1. intermetallic Sc6Ru5Ag (Immm, No. 71): SevenNet-0 (machine-learned potential) unit cell volume 411.7 Å³, number of atoms in the cell 24, volume per atom 17.15 Å³
2. Li6OTe2 (P-3m1, No. 164): SevenNet-l3i5 (machine-learned potential) unit-cell volume (Z = 1) 154.4 Å³, volume per atom 17.16 Å³